formula	space group	functional	Cu 3d electron count per atom (filled states)	occupied Cu 3d band centre relative to the VBM [eV]	P 3p electron count per atom (filled states)	occupied P 3p band centre relative to the VBM [eV]	O 2p electron count per atom (filled states)	occupied O 2p band centre relative to the VBM [eV]
Na6Cu9(PO4)8	P-1	r²SCAN+U	9.2	-3.47	1.1	-5.45	5.1	-3.27